Calculated properties

formula  symmetry  functional  result
triclinic AsInSSe3  P1, #1  r2SCAN+rVV10  conventional cell volume (Z = 1) 166.9 Å³
Zr3Pd3Al2Ga  Ama2  DFT-PBEsol  conventional cell volume (36 atoms) 621.3 Å³
orthorhombic Al8La3Mg3  Immm, #71  DFT-r2SCAN  conventional cell volume (Z = 2) 630.0 Å³
hexagonal Al5Co3Y4  P-6m2, #187  DFT-r2SCAN  conventional cell volume (Z = 1) 222.6 Å³